Calculated properties

Cr2Rh3Zn in Pmmm was studied in r2SCAN + spin-orbit coupling, where its magnetic anisotropy constant equals 1.22 MJ/m³ and its magnetic anisotropy energy equals 0.31 meV per magnetic atom. Within r2SCAN + spin-orbit coupling, MnCu4In in P63mc is found to have a magnetic anisotropy constant of -0.032 MJ/m³, a magnetic anisotropy energy of -0.017 meV per magnetic atom and a spin magnetisation of 0.61 T. PdMnS4 in Imma was studied in r2SCAN + spin-orbit coupling, where its magnetic anisotropy constant equals 0.080 MJ/m³ and its magnetic anisotropy energy equals 0.058 meV per magnetic atom. Ga2Rh3Cr in Cmmm was studied in r2SCAN + spin-orbit coupling, where its magnetic anisotropy constant equals 0.36 MJ/m³ and its magnetic anisotropy energy equals 0.19 meV per magnetic atom. SnVY in P4/nmm was studied in r2SCAN + spin-orbit coupling, where its magnetic anisotropy constant equals 0.53 MJ/m³ and its magnetic anisotropy energy equals 0.23 meV per magnetic atom. La2Mn2C3 in C2/m was studied in r2SCAN + spin-orbit coupling, where its magnetic anisotropy constant equals 0.52 MJ/m³ and its magnetic anisotropy energy equals 0.17 meV per magnetic atom. Within r2SCAN + spin-orbit coupling, Ir4Rh2RuFe in P4/mmm is found to have a magnetic anisotropy constant of 2.34 MJ/m³ and a magnetic anisotropy energy of 1.6 meV per magnetic atom. Within r2SCAN + spin-orbit coupling, MnZn3O4 in I-42m is found to have a magnetic anisotropy constant of 0.025 MJ/m³ and a magnetic anisotropy energy of 0.015 meV per magnetic atom. MnSc2Si3 in P63/mmc was studied in r2SCAN + spin-orbit coupling, where its magnetic anisotropy constant equals -0.30 MJ/m³, its magnetic anisotropy energy equals -0.17 meV per magnetic atom and its spin magnetisation equals 0.09 T. Within r2SCAN + spin-orbit coupling, ordered V3In0.5Ga0.5 in Pm-3 is found to have a magnetic anisotropy constant of -0.25 MJ/m³ and a magnetic anisotropy energy of -0.031 meV per magnetic atom. CoFe3 in P4/nmm was studied in r2SCAN + spin-orbit coupling, where its magnetic anisotropy constant equals -0.018 MJ/m³, its magnetic anisotropy energy equals -0.0013 meV per magnetic atom and its spin magnetisation equals 2.51 T. Measurements on CoFe3 (phase not stated) find a saturation magnetisation of 2.504 T (298 K). Within r2SCAN + spin-orbit coupling, CuPd14Mn in P4/mmm is found to have a magnetic anisotropy constant of -0.29 MJ/m³, a magnetic anisotropy energy of -0.43 meV per magnetic atom and a spin magnetisation of 0.42 T.